Computed values

Formula; Symmetry; Theory; Volume of the conventional unit cell (32 atoms) [Å³]
Cd2 O5 Pu1; Cmcm; r2SCAN+U; 505.6